Simulation summary

rhombohedral Hf2InN in R-3m by DFT (r2SCAN) -> states at the Fermi level per eV per atom of its element (Hf 5d) 0.55, states at the Fermi level per eV per atom of its element (In 5s) 0.019, states at the Fermi level per eV per atom of its element (In 5p) 0.14, states at the Fermi level per eV per atom of its element (N 2p) 0.062
triclinic KAg2HfCl8 in P-1 by r2SCAN+rVV10 -> states at the Fermi level per eV per atom of its element (Ag 4d) 0.28, states at the Fermi level per eV per atom of its element (Hf 5d) 0.007, states at the Fermi level per eV per atom of its element (Cl 3p) 0.13
monoclinic Tl2Np2PuS6 in C2/m by r2SCAN+rVV10 -> states at the Fermi level per eV per atom of its element (Tl 6s) 0.002, states at the Fermi level per eV per atom of its element (Tl 6p) 0.012, states at the Fermi level per eV per atom of its element (Np 6d) 0.057, states at the Fermi level per eV per atom of its element (Np 5f) 0.57, states at the Fermi level per eV per atom of its element (Pu 6d) 0.037, states at the Fermi level per eV per atom of its element (Pu 5f) 0.91
orthorhombic Y6CoZn5 in Immm by DFT (r2SCAN) -> states at the Fermi level per eV per atom of its element (Y 4d) 0.96, states at the Fermi level per eV per atom of its element (Co 3d) 0.20, states at the Fermi level per eV per atom of its element (Zn 3d) 0.015
rhombohedral Na4Ce3MnS8 in R-3m by DFT (r2SCAN) -> states at the Fermi level per eV per atom of its element (Ce 5d) 0.018, states at the Fermi level per eV per atom of its element (Ce 4f) 4.42, states at the Fermi level per eV per atom of its element (Mn 3d) 0.006, states at the Fermi level per eV per atom of its element (S 3p) 0.021
Sr2CuAl7 in P-4m2 by DFT (r2SCAN) -> states at the Fermi level per eV per atom of its element (Sr 4d) 0.30, states at the Fermi level per eV per atom of its element (Cu 3d) 0.091, states at the Fermi level per eV per atom of its element (Al 3p) 0.22
rhombohedral Sc2Au4ZnSn in R-3m by DFT (r2SCAN) -> states at the Fermi level per eV per atom of its element (Sc 3d) 0.92, states at the Fermi level per eV per atom of its element (Au 5d) 0.077, states at the Fermi level per eV per atom of its element (Zn 3d) 0.007, states at the Fermi level per eV per atom of its element (Sn 5s) 0.019, states at the Fermi level per eV per atom of its element (Sn 5p) 0.28
monoclinic Sc3Mg7 in C2/m by DFT (r2SCAN) -> states at the Fermi level per eV per atom of its element (Sc 3d) 1.52
tetragonal CrCoNi2 in I-4m2 by DFT (r2SCAN) -> states at the Fermi level per eV per atom of its element (Cr 3d) 0.83, states at the Fermi level per eV per atom of its element (Co 3d) 1.13, states at the Fermi level per eV per atom of its element (Ni 3d) 0.81
tetragonal Ag2BiSbSe4 in I-4m2 by DFT (r2SCAN) -> states at the Fermi level per eV per atom of its element (Ag 4d) 0.039, states at the Fermi level per eV per atom of its element (Bi 6s) 0.008, states at the Fermi level per eV per atom of its element (Bi 6p) 0.11, states at the Fermi level per eV per atom of its element (Sb 5s) 0.022, states at the Fermi level per eV per atom of its element (Sb 5p) 0.086, states at the Fermi level per eV per atom of its element (Se 4p) 0.072
rhombohedral Ti2MnPdSb2 in R3m by DFT (r2SCAN) -> states at the Fermi level per eV per atom of its element (Ti 3d) 0.57, states at the Fermi level per eV per atom of its element (Mn 3d) 0.66, states at the Fermi level per eV per atom of its element (Pd 4d) 0.060, states at the Fermi level per eV per atom of its element (Sb 5s) 0.003, states at the Fermi level per eV per atom of its element (Sb 5p) 0.065
monoclinic Pt3ZnSi5 in C2/c by DFT (r2SCAN) -> states at the Fermi level per eV per atom of its element (Pt 5d) 0.11, states at the Fermi level per eV per atom of its element (Zn 3d) 0.009, states at the Fermi level per eV per atom of its element (Si 3p) 0.20